DFT results

r2SCAN meta-GGA gives intermetallic Ta2Mn3Al (#194) (remark: metallic, and in good metals electrons carry most of the heat) a bulk over shear modulus of 1.13, a longitudinal sound speed of 5.30 km/s, a transverse sound speed of 3.38 km/s, a mean sound speed of 3.71 km/s, a Debye temperature of 455 K and a minimum lattice thermal conductivity of 1.1 W/(m K).